When Au$_3$La$_6$N$_2$ (space group I4/mmm, tetragonal) is calculated with r²SCAN, the convex hull distance ΔE$_{hull}$ is 87 meV atom⁻¹, the cohesive energy of the solid is 4.94 eV per atom, the density of states at the Fermi level is 1.06 per eV per atom, the bare Sommerfeld coefficient is 27.4 mJ/(mol K²), the ρ is 8.10 g/cm³ and the E$_{form}$ (SOC) is -1.005 eV per atom.